DFT results

Task: estimate the PET-MAD-S 1.6 (machine-learned potential) result for rhombohedral AgBaF6 (R-3m).
Answer: lowest zone-centre optic mode frequency (negative when imaginary) -61.94 cm^-1